Computed values

1. LiSrTmCl6 [P-31c]: r²SCAN+rVV10 (remark: 4f levels left out) ΔE_hull 8 meV per atom, crystallographic density Dx 3.36 g cm⁻³